{"formula": "monoclinic GeSi₃C₃Sn", "sg": "Pm", "xc": "DFT-r2SCAN", "unit-cell volume [Å³]": 224.3, "number of formula units Z": 2}
{"formula": "trigonal HfSi₃C₂Ge₂", "sg": "P3m1", "xc": "rev-vdW-DF2", "unit-cell volume [Å³]": 241.7, "number of formula units Z": 2}
{"formula": "trigonal Cs₆OSe₂", "sg": "P-3m1", "xc": "DFT-PBEsol", "unit-cell volume [Å³]": 330.1, "number of atoms in the cell": 9}
{"formula": "rhombohedral AcN", "sg": "R3m", "xc": "r²SCAN+rVV10", "unit-cell volume (hexagonal axes) [Å³]": 126.4, "number of formula units Z": 3, "volume per atom [Å³]": 21.07}